## ScTaO₄ (space group P2₁/c), valence-band holes
r2SCAN+SOC results
thermoelectric power (TEP) at 900 K with doping of 1e+18 per cubic centimetre: 750 μV/K
thermoelectric power (TEP) at 900 K with doping of 1e+19 per cubic centimetre: 552 μV/K
thermoelectric power (TEP) at 900 K with doping of 1e+20 per cubic centimetre: 355 μV/K
thermoelectric power (TEP) at 900 K with doping of 1e+21 per cubic centimetre: 173 μV/K

## BaAu2GeSe2S2 (space group C2), holes
r2SCAN+SOC results
remark: The undoped crystal's own electrons and holes change the coefficient by 10 μV/K or more up to 10¹⁸ per cm³ at 900 K, and the second set's often at heavier doping and lower temperature too. Those values hang on the gap, and on giving electrons and holes the same relaxation time. r2SCAN usually makes a gap too narrow. HSE06 gives these bands a gap of 1.38 eV
thermoelectric power (TEP) at 900 K with doping of 1e+18 per cubic centimetre: 517 μV/K
thermoelectric power (TEP) at 900 K with doping of 1e+19 per cubic centimetre: 374 μV/K
thermoelectric power (TEP) at 900 K with doping of 1e+20 per cubic centimetre: 186 μV/K
thermoelectric power (TEP) at 900 K with doping of 1e+21 per cubic centimetre: 53 μV/K

## PbFCl-type SmOCl, conduction-band electrons
r2SCAN+SOC results
thermoelectric power (TEP) at 900 K with doping of 1e+18 per cubic centimetre: -574 μV/K
thermoelectric power (TEP) at 900 K with doping of 1e+19 per cubic centimetre: -377 μV/K
thermoelectric power (TEP) at 900 K with doping of 1e+20 per cubic centimetre: -201 μV/K
thermoelectric power (TEP) at 900 K with doping of 1e+21 per cubic centimetre: -135 μV/K

## CuHg₂InS₄ (space group Pmn2₁), valence-band holes
HSE06+SOC results
thermoelectric power (TEP) at 900 K with doping of 1e+18 per cubic centimetre: 94 μV/K
thermoelectric power (TEP) at 900 K with doping of 1e+19 per cubic centimetre: 508 μV/K
thermoelectric power (TEP) at 900 K with doping of 1e+20 per cubic centimetre: 327 μV/K
thermoelectric power (TEP) at 900 K with doping of 1e+21 per cubic centimetre: 145 μV/K

## SrSc₂O₄ (space group Pnma), conduction-band electrons
r2SCAN+SOC results
thermoelectric power (TEP) at 900 K with doping of 1e+18 per cubic centimetre: -639 μV/K
thermoelectric power (TEP) at 900 K with doping of 1e+19 per cubic centimetre: -441 μV/K
thermoelectric power (TEP) at 900 K with doping of 1e+20 per cubic centimetre: -248 μV/K
thermoelectric power (TEP) at 900 K with doping of 1e+21 per cubic centimetre: -90 μV/K

## Sc₂O₂S (space group P6₃/mmc), valence-band holes
HSE06+SOC results
thermoelectric power (TEP) at 900 K with doping of 1e+18 per cubic centimetre: 720 μV/K
thermoelectric power (TEP) at 900 K with doping of 1e+19 per cubic centimetre: 522 μV/K
thermoelectric power (TEP) at 900 K with doping of 1e+20 per cubic centimetre: 325 μV/K
thermoelectric power (TEP) at 900 K with doping of 1e+21 per cubic centimetre: 136 μV/K

## CsHS₂O₇ (space group P1̄), conduction-band electrons
r2SCAN+SOC results
thermoelectric power (TEP) at 900 K with doping of 1e+18 per cubic centimetre: -569 μV/K
thermoelectric power (TEP) at 900 K with doping of 1e+19 per cubic centimetre: -372 μV/K
thermoelectric power (TEP) at 900 K with doping of 1e+20 per cubic centimetre: -185 μV/K

## MgRuSn₄ (space group I4/mcm), valence-band holes
r2SCAN+SOC results
remark: The undoped crystal's own electrons and holes change the coefficient by 10 μV/K or more up to 10²¹ per cm³ at 300 K, up to 10²¹ at 600 K and up to 10²¹ at 900 K, and the second set's often at heavier doping and lower temperature too. Those values, of which some even have their sign reversed, hang on the overlap, and on giving electrons and holes the same relaxation time. HSE06 gives these bands no gap
thermoelectric power (TEP) at 900 K with doping of 1e+18 per cubic centimetre: -1 μV/K
thermoelectric power (TEP) at 900 K with doping of 1e+19 per cubic centimetre: -1 μV/K
thermoelectric power (TEP) at 900 K with doping of 1e+20 per cubic centimetre: 1 μV/K
thermoelectric power (TEP) at 900 K with doping of 1e+21 per cubic centimetre: 15 μV/K

## Cu2InGaTe4 (space group I-42m), holes
r2SCAN+SOC results
remark: The undoped crystal's own electrons and holes change the coefficient by 10 μV/K or more up to 10¹⁸ per cm³ at 300 K, up to 10¹⁹ at 600 K and up to 10²⁰ at 900 K, and the second set's often at heavier doping and lower temperature too. Those values, of which some even have their sign reversed, hang on the gap, and on giving electrons and holes the same relaxation time. r2SCAN usually makes a gap too narrow. HSE06 gives these bands a gap of 0.62 eV
thermoelectric power (TEP) at 900 K with doping of 1e+18 per cubic centimetre: -83 μV/K
thermoelectric power (TEP) at 900 K with doping of 1e+19 per cubic centimetre: -26 μV/K
thermoelectric power (TEP) at 900 K with doping of 1e+20 per cubic centimetre: 185 μV/K
thermoelectric power (TEP) at 900 K with doping of 1e+21 per cubic centimetre: 99 μV/K

## Ag3TaTe2Se2 (space group Cmm2), holes
r2SCAN+SOC results
thermoelectric power (TEP) at 900 K with doping of 1e+18 per cubic centimetre: 618 μV/K
thermoelectric power (TEP) at 900 K with doping of 1e+19 per cubic centimetre: 423 μV/K
thermoelectric power (TEP) at 900 K with doping of 1e+20 per cubic centimetre: 245 μV/K
thermoelectric power (TEP) at 900 K with doping of 1e+21 per cubic centimetre: 116 μV/K

## defect chalcopyrite HgGa₂Te₄ (space group I4̄), conduction-band electrons
HSE06+SOC results
thermoelectric power (TEP) at 900 K with doping of 1e+18 per cubic centimetre: -560 μV/K
thermoelectric power (TEP) at 900 K with doping of 1e+19 per cubic centimetre: -364 μV/K
thermoelectric power (TEP) at 900 K with doping of 1e+20 per cubic centimetre: -187 μV/K
thermoelectric power (TEP) at 900 K with doping of 1e+21 per cubic centimetre: -72 μV/K

## Cu2CdSnTe3S (space group Cm), holes
r2SCAN+SOC results
remark: The undoped crystal's own electrons and holes change the coefficient by 10 μV/K or more up to 10¹⁸ per cm³ at 300 K, up to 10¹⁹ at 600 K and up to 10²⁰ at 900 K, and the second set's often at heavier doping and lower temperature too. Those values, of which some even have their sign reversed, hang on the gap, and on giving electrons and holes the same relaxation time. r2SCAN usually makes a gap too narrow. HSE06 gives these bands a gap of 0.62 eV
thermoelectric power (TEP) at 900 K with doping of 1e+18 per cubic centimetre: -58 μV/K
thermoelectric power (TEP) at 900 K with doping of 1e+19 per cubic centimetre: -13 μV/K
thermoelectric power (TEP) at 900 K with doping of 1e+20 per cubic centimetre: 205 μV/K
thermoelectric power (TEP) at 900 K with doping of 1e+21 per cubic centimetre: 127 μV/K

## MgGa₂SiN₄ (space group I4̄2m), valence-band holes
HSE06+SOC results
thermoelectric power (TEP) at 900 K with doping of 1e+18 per cubic centimetre: 839 μV/K
thermoelectric power (TEP) at 900 K with doping of 1e+19 per cubic centimetre: 641 μV/K
thermoelectric power (TEP) at 900 K with doping of 1e+20 per cubic centimetre: 444 μV/K
thermoelectric power (TEP) at 900 K with doping of 1e+21 per cubic centimetre: 256 μV/K

## CaTe₂O₅ (space group P2₁/c), valence-band holes
HSE06+SOC results
thermoelectric power (TEP) at 900 K with doping of 1e+18 per cubic centimetre: 789 μV/K
thermoelectric power (TEP) at 900 K with doping of 1e+19 per cubic centimetre: 590 μV/K
thermoelectric power (TEP) at 900 K with doping of 1e+20 per cubic centimetre: 392 μV/K
thermoelectric power (TEP) at 900 K with doping of 1e+21 per cubic centimetre: 197 μV/K

## AgBiCr₂O₈ (space group I4̄), conduction-band electrons
r2SCAN+SOC results
remark: The undoped crystal's own electrons and holes change the coefficient by 10 μV/K or more up to 10¹⁸ per cm³ at 900 K, and the second set's often at heavier doping and lower temperature too. Those values hang on the gap, and on giving electrons and holes the same relaxation time. r2SCAN usually makes a gap too narrow. HSE06 gives these bands a gap of 2.28 eV
thermoelectric power (TEP) at 900 K with doping of 1e+18 per cubic centimetre: -737 μV/K
thermoelectric power (TEP) at 900 K with doping of 1e+19 per cubic centimetre: -589 μV/K
thermoelectric power (TEP) at 900 K with doping of 1e+20 per cubic centimetre: -392 μV/K
thermoelectric power (TEP) at 900 K with doping of 1e+21 per cubic centimetre: -193 μV/K

## Ag₂MgSiSe₃S (space group Cm), conduction-band electrons
HSE06+SOC results
thermoelectric power (TEP) at 900 K with doping of 1e+18 per cubic centimetre: -432 μV/K
thermoelectric power (TEP) at 900 K with doping of 1e+19 per cubic centimetre: -240 μV/K
thermoelectric power (TEP) at 900 K with doping of 1e+20 per cubic centimetre: -90 μV/K

## BaAl2GeS6 (space group P1), electrons
r2SCAN+SOC results
thermoelectric power (TEP) at 900 K with doping of 1e+18 per cubic centimetre: -763 μV/K
thermoelectric power (TEP) at 900 K with doping of 1e+19 per cubic centimetre: -565 μV/K
thermoelectric power (TEP) at 900 K with doping of 1e+20 per cubic centimetre: -367 μV/K
thermoelectric power (TEP) at 900 K with doping of 1e+21 per cubic centimetre: -172 μV/K

## K₂UGeO₆ (space group P4₂/m), valence-band holes
HSE06+SOC results
remark: The holes are so heavy that they may hop rather than move in bands, which the calculation assumes
thermoelectric power (TEP) at 900 K with doping of 1e+18 per cubic centimetre: 788 μV/K
thermoelectric power (TEP) at 900 K with doping of 1e+19 per cubic centimetre: 589 μV/K
thermoelectric power (TEP) at 900 K with doping of 1e+20 per cubic centimetre: 391 μV/K
thermoelectric power (TEP) at 900 K with doping of 1e+21 per cubic centimetre: 193 μV/K

## pyrite-type MgTe₂, conduction-band electrons
HSE06+SOC results
thermoelectric power (TEP) at 900 K with doping of 1e+18 per cubic centimetre: -721 μV/K
thermoelectric power (TEP) at 900 K with doping of 1e+19 per cubic centimetre: -523 μV/K
thermoelectric power (TEP) at 900 K with doping of 1e+20 per cubic centimetre: -331 μV/K
thermoelectric power (TEP) at 900 K with doping of 1e+21 per cubic centimetre: -162 μV/K

## Rh₂(SO₄)₃ (space group R3̄), valence-band holes
HSE06+SOC results
remark: The holes are so heavy that they may hop rather than move in bands, which the calculation assumes
thermoelectric power (TEP) at 900 K with doping of 1e+18 per cubic centimetre: 851 μV/K
thermoelectric power (TEP) at 900 K with doping of 1e+19 per cubic centimetre: 653 μV/K
thermoelectric power (TEP) at 900 K with doping of 1e+20 per cubic centimetre: 454 μV/K
thermoelectric power (TEP) at 900 K with doping of 1e+21 per cubic centimetre: 256 μV/K

## Ga₂TeSe₂ (space group I4₁md), conduction-band electrons
HSE06+SOC results
thermoelectric power (TEP) at 900 K with doping of 1e+18 per cubic centimetre: -662 μV/K
thermoelectric power (TEP) at 900 K with doping of 1e+19 per cubic centimetre: -464 μV/K
thermoelectric power (TEP) at 900 K with doping of 1e+20 per cubic centimetre: -271 μV/K
thermoelectric power (TEP) at 900 K with doping of 1e+21 per cubic centimetre: -104 μV/K

## Na3SbO4 (space group P2/c), electrons
r2SCAN+SOC results
thermoelectric power (TEP) at 900 K with doping of 1e+18 per cubic centimetre: -522 μV/K
thermoelectric power (TEP) at 900 K with doping of 1e+19 per cubic centimetre: -326 μV/K
thermoelectric power (TEP) at 900 K with doping of 1e+20 per cubic centimetre: -147 μV/K

## Ba₂LuTaO₆ (space group Fm3̄m), conduction-band electrons
r2SCAN+SOC results
thermoelectric power (TEP) at 900 K with doping of 1e+18 per cubic centimetre: -728 μV/K
thermoelectric power (TEP) at 900 K with doping of 1e+19 per cubic centimetre: -530 μV/K
thermoelectric power (TEP) at 900 K with doping of 1e+20 per cubic centimetre: -335 μV/K
thermoelectric power (TEP) at 900 K with doping of 1e+21 per cubic centimetre: -159 μV/K

## Sr₂LaNbO₆ (space group P2₁/c), conduction-band electrons
HSE06+SOC results
thermoelectric power (TEP) at 900 K with doping of 1e+18 per cubic centimetre: -731 μV/K
thermoelectric power (TEP) at 900 K with doping of 1e+19 per cubic centimetre: -533 μV/K
thermoelectric power (TEP) at 900 K with doping of 1e+20 per cubic centimetre: -341 μV/K
thermoelectric power (TEP) at 900 K with doping of 1e+21 per cubic centimetre: -172 μV/K